Simulation summary

compound; space group; functional; remark; result
cubic PbTiO3; Pm-3m, no. 221; LDA; -; "cell volume (Z = 1) 58.84 Å³; volume per atom 11.77 Å³"
monoclinic Sn2P2Se6; P21/c, no. 14; r²SCAN; it relaxed far from the starting structure; "unit-cell volume 540.0 Å³; number of atoms in the cell 20; volume per atom 27.00 Å³"
LiGeH3O3; Pna21; PBE+D3(BJ); -; "cell volume 321.1 Å³; number of atoms in the cell 32"
trigonal In3As2Sb; P3m1, no. 156; SevenNet-l3i5 (machine-learned potential); -; "unit-cell volume 191.8 Å³; number of formula units Z 1; volume per atom 31.96 Å³"
orthorhombic W2CoPtP2; Pmn21, no. 31; PBE; -; "unit cell volume 162.6 Å³; number of atoms in the cell 12"
tetragonal NiGe2; P4/mbm, no. 127; r²SCAN; -; conventional cell volume (18 atoms) 269.1 Å³
rhombohedral K3B6O10Cl; R3m, no. 160; HSE06; -; unit-cell volume (hexagonal axes, 60 atoms) 787.8 Å³
monoclinic C16H12N4O4Zn; C2/c, no. 15; r²SCAN+rVV10; -; cell volume V (Z = 4) 1464 Å³
CsNiO2; Fd-3m; r²SCAN+U; -; "volume of the unit cell 586.6 Å³; number of atoms in the cell 32; volume per atom 18.33 Å³"
orthorhombic PbBrCl; Pnma, no. 62; r²SCAN+rVV10; -; "unit cell volume (Z = 4) 325.4 Å³; volume per atom 27.12 Å³"
cubic CrSe2; Pa-3, no. 205; r²SCAN; -; "cell volume V (Z = 4) 229.4 Å³; volume per atom 19.12 Å³"
sillenite Bi12ZnO20; -; r²SCAN; -; "unit cell volume 1027 Å³; number of formula units Z 2; volume per atom 15.56 Å³"
tetragonal ordered Y2NiAl0.75Ga0.25; I4/mmm, no. 139; r²SCAN; -; cell volume (32 atoms) 680.9 Å³
orthorhombic CaBi2; Cmcm, no. 63; MACE-MPA-0 (machine-learned potential); -; volume of the unit cell (12 atoms) 383.4 Å³
orthorhombic FeCoNi4; Pmmm, no. 47; MACE-MPA-0 (machine-learned potential); -; "volume of the unit cell 66.79 Å³; number of formula units Z 1"
tetragonal CuAl5; P4/mmm, no. 123; r²SCAN; -; unit cell volume (Z = 1) 89.97 Å³
monoclinic Hg2SO4; P2/c, no. 13; rVV10; -; "volume of the unit cell 241.8 Å³; number of formula units Z 2"
tetragonal TiAu4; I4/m, no. 87; PBE; -; "volume of the unit cell 173.3 Å³; number of atoms in the cell 10"
hexagonal DyNiP; P63/mmc, no. 194; PBE; -; conventional cell volume (Z = 4) 202.3 Å³
cubic perovskite AgNbO3; -; PBE; -; "cell volume V 63.99 Å³; number of atoms in the cell 5; volume per atom 12.80 Å³"
orthorhombic RbHgAuS2; Cmme, no. 67; HSE06; -; volume of the unit cell (20 atoms) 580.8 Å³
cubic Fe3Ge; Pm-3n, no. 223; SevenNet-l3i5 (machine-learned potential); -; volume of the unit cell (8 atoms) 99.73 Å³
rhombohedral NaWO2; R-3m, no. 166; r²SCAN; -; "unit cell volume (hexagonal axes) 123.2 Å³; number of formula units Z 3; volume per atom 10.26 Å³"
cubic PbCr2O4; Fd-3m, no. 227; r²SCAN+U; -; "conventional cell volume 706.2 Å³; number of formula units Z 8; volume per atom 12.61 Å³"
body-centered cubic La; -; r²SCAN; -; unit cell volume (2 atoms) 77.18 Å³
tetragonal Ga4AsP2Bi; P-42m, no. 111; HSE06; -; "unit cell volume 188.2 Å³; number of atoms in the cell 8"
rock-salt SnTe; -; PBEsol; -; "volume of the conventional unit cell 247.2 Å³; number of formula units Z 4"
trigonal CoNi3Cu8; P-3m1, no. 164; PET-OMat-S (machine-learned potential); -; "volume of the unit cell (12 atoms) 136.7 Å³; volume per atom 11.39 Å³"
tetragonal SrRhSi; P4/nmm, no. 129; r²SCAN; -; unit cell volume (Z = 2) 148.3 Å³
tetragonal HgAl2SnAs4; I-42m, no. 121; HSE06; -; unit cell volume (16 atoms) 406.6 Å³
monoclinic Ti3Al7; C2/m, no. 12; r²SCAN; -; unit cell volume (20 atoms) 313.0 Å³
Ga3AlN2SbP; Cm; r²SCAN-L; -; "unit-cell volume (Z = 2) 271.1 Å³; volume per atom 16.94 Å³"